Calculated properties

r2SCAN+rVV10 run on KF·2H2O in Pmc21 finished: C_V at 50 K = 28.8 J/(mol K), C_V at 100 K = 62.4 J/(mol K), C_V at 200 K = 95.2 J/(mol K), C_V at 298 K = 114.4 J/(mol K), C_V at 600 K = 143.2 J/(mol K), C_V at 1000 K = 160.8 J/(mol K)
r2SCAN+rVV10 run on a-GeSbSe (atomic ratio Ge:Sb:Se = 28:36:36) (remark: a learned potential made the glass) finished: lattice vibrational entropy at room temperature = 5.15 k_B per atom, E_ZPE = 23.8 meV atom⁻¹
r2SCAN+rVV10 run on a-Ge2S3 (remark: a learned potential made the glass) finished: lattice vibrational entropy at room temperature = 3.76 k_B per atom, E_ZPE = 40.2 meV atom⁻¹
r2SCAN+U run on F6SrV2 in P-31m finished: C_V at 50 K = 42.3 J/(mol K), C_V at 100 K = 98.1 J/(mol K), C_V at 200 K = 165.6 J/(mol K), C_V at 298 K = 193.5 J/(mol K), C_V at 600 K = 216.0 J/(mol K), C_V at 1000 K = 221.4 J/(mol K)
r2SCAN meta-GGA run on PdSb7Zr3 in Pnma finished: E_above_hull = 2 meV atom⁻¹, cohesive energy = 4.15 eV per atom, density of states at the Fermi level = 0.28 per eV per atom, band value of the electronic specific heat coefficient = 7.3 mJ/(mol K²), theoretical density = 7.92 g/cm3, energy of formation including the spin-orbit interaction = -0.605 eV per atom
PBEsol+DMFT run on H3OV in Aem2 finished: linear specific heat coefficient γ = 56.95 mJ/(mol K²)
r2SCAN+rVV10 run on monoclinic InSe in C2/m finished: C_V at 50 K = 21.4 J/(mol K), C_V at 100 K = 37.2 J/(mol K), C_V at 200 K = 46.0 J/(mol K), C_V at 298 K = 48.0 J/(mol K), C_V at 600 K = 49.4 J/(mol K), C_V at 1000 K = 49.8 J/(mol K); vs experiment: InSe (phase not stated): heat capacity 12.023 cal/(mol K) (298 K)
r2SCAN meta-GGA run on Ir5Mo2Pt in Amm2 finished: E_above_hull = 46 meV atom⁻¹, cohesive energy = 6.88 eV per atom, density of states at the Fermi level = 0.69 per eV per atom, band value of the electronic specific heat coefficient = 12.96 mJ/(mol K²), theoretical density = 19.28 g/cm3, energy of formation including the spin-orbit interaction = -0.301 eV per atom
r2SCAN meta-GGA run on As4Ir3La2Rh in P-4m2 finished: E_above_hull = 2 meV atom⁻¹, cohesive energy = 5.57 eV per atom, density of states at the Fermi level = 0.53 per eV per atom, band value of the electronic specific heat coefficient = 12.4 mJ/(mol K²), theoretical density = 11.14 g/cm3, energy of formation including the spin-orbit interaction = -0.941 eV per atom
r2SCAN meta-GGA run on PdCuP in F-43m finished: E_above_hull = 101 meV atom⁻¹, cohesive energy = 4.03 eV per atom, density of states at the Fermi level = 0.48 per eV per atom, band value of the electronic specific heat coefficient = 3.39 mJ/(mol K²), theoretical density = 7.67 g/cm3
PBEsol+DMFT run on MgTiZn in P4/nmm, constrained to the MgHfZn lattice finished: linear specific heat coefficient γ = 6.015 mJ/(mol K²)
r2SCAN meta-GGA run on Cu5Ga5Y2 in Pmmm finished: E_above_hull = 83 meV atom⁻¹, cohesive energy = 3.86 eV per atom, density of states at the Fermi level = 0.39 per eV per atom, band value of the electronic specific heat coefficient = 11.2 mJ/(mol K²), theoretical density = 7.30 g/cm3
r2SCAN meta-GGA run on As4Ca2Pt3Rh in P-4m2 finished: E_above_hull = 125 meV atom⁻¹, cohesive energy = 4.61 eV per atom, density of states at the Fermi level = 0.61 per eV per atom, band value of the electronic specific heat coefficient = 14.5 mJ/(mol K²), theoretical density = 9.37 g/cm3, energy of formation including the spin-orbit interaction = -0.781 eV per atom
r2SCAN+rVV10 run on Au2SbS2 in C2/m finished: C_V at 50 K = 56.5 J/(mol K), C_V at 100 K = 80.5 J/(mol K), C_V at 200 K = 106.5 J/(mol K), C_V at 298 K = 115.5 J/(mol K), C_V at 600 K = 122.0 J/(mol K), C_V at 1000 K = 124.0 J/(mol K)
r2SCAN meta-GGA run on AgPd4O8 in R-3m finished: E_above_hull = 87 meV atom⁻¹, cohesive energy = 3.62 eV per atom, density of states at the Fermi level = 0.18 per eV per atom, band value of the electronic specific heat coefficient = 5.3 mJ/(mol K²), theoretical density = 6.04 g/cm3
r2SCAN+rVV10 run on AgInMn2Se4 in I-42m finished: C_V at 50 K = 80.8 J/(mol K), C_V at 100 K = 140.8 J/(mol K), C_V at 200 K = 180.8 J/(mol K), C_V at 298 K = 190.4 J/(mol K), C_V at 600 K = 197.6 J/(mol K), C_V at 1000 K = 198.4 J/(mol K)